{"compound": "V4Ag3O12", "space_group": "P1, no. 1", "method": "r2SCAN", "cell volume [Å³]": 486.4, "number of atoms in the cell": 38}
{"compound": "hafnium germanate", "space_group": "Cmmm, no. 65", "method": "r2SCAN", "cell volume [Å³]": 130.8, "number of atoms in the cell": 12}
{"compound": "PtVS4", "space_group": "P2/m, no. 10", "method": "PBE+D3(BJ)", "cell volume [Å³]": 104.2, "number of formula units Z": 1, "volume per atom [Å³]": 17.37}
{"compound": "LaAg", "space_group": "Pm-3m", "method": "PET-OMat-S (machine-learned potential)", "cell volume [Å³]": 56.38, "number of atoms in the cell": 2}
{"compound": "CoTaSc2", "space_group": "Imm2, no. 44", "method": "r2SCAN+rVV10", "cell volume (Z = 2) [Å³]": 143.8}
{"compound": "cubic mercury telluride", "space_group": "F-43m, no. 216", "method": "PBEsol", "cell volume [Å³]": 277.8, "number of atoms in the cell": 8}
{"compound": "Ni2W", "space_group": "C2/m, no. 12", "method": "r2SCAN+rVV10", "cell volume (Z = 4) [Å³]": 144.8}
{"compound": "Ti2Zr3Si3", "space_group": "P6_3/mcm, no. 193", "method": "r2SCAN", "cell volume (Z = 2) [Å³]": 280.3}
{"compound": "Ag2MgGeO4", "space_group": "I-4, no. 82", "method": "PBEsol", "cell volume [Å³]": 217.7, "number of formula units Z": 2, "volume per atom [Å³]": 13.61}
{"compound": "potassium calcium chloride", "space_group": "R3c, no. 161", "method": "r2SCAN+rVV10", "cell volume (hexagonal axes) [Å³]": 866.7, "number of formula units Z": 6}
{"compound": "GaZnCa2", "space_group": "Fm-3m, no. 225", "method": "HSE06", "cell volume (16 atoms) [Å³]": 400.4}
{"compound": "AuLaCa2Se4", "space_group": "Cmmm, no. 65", "method": "HSE06", "cell volume (16 atoms) [Å³]": 424.4}
{"compound": "Nb3Ta", "space_group": "Fm-3m, no. 225", "method": "revPBE", "cell volume [Å³]": 293.6, "number of formula units Z": 4, "volume per atom [Å³]": 18.35}
{"compound": "Ni2PtTe3SeS2", "space_group": "P1, no. 1", "method": "rev-vdW-DF2", "cell volume [Å³]": 179.2, "number of atoms in the cell": 9, "volume per atom [Å³]": 19.91}
{"compound": "Cs4KRb3Te4", "space_group": "P-43m", "method": "r2SCAN", "cell volume [Å³]": 668.0, "number of formula units Z": 1}
{"compound": "Pt2BaRaSi2", "space_group": "P2_1, no. 4", "method": "r2SCAN", "cell volume [Å³]": 304.1, "number of formula units Z": 2}